First-principles data

NaGeH$_3$ (P2$_1$/m, monoclinic) by r2SCAN+D3(BJ)-ATM -> low-frequency dielectric constant 8.3
TiCu$_4$Te$_4$ (I$\bar{4}$2m, tetragonal) by DFT-r2SCAN -> low-frequency dielectric constant 12.7
CuLaBaSe$_2$S (Cmcm, orthorhombic) by r2SCAN and r2SCAN+rVV10 -> low-frequency dielectric constant 13.9
Mg$_2$CdS$_2$Se (Imm2, orthorhombic) by DFT-PBEsol -> low-frequency dielectric constant 7.8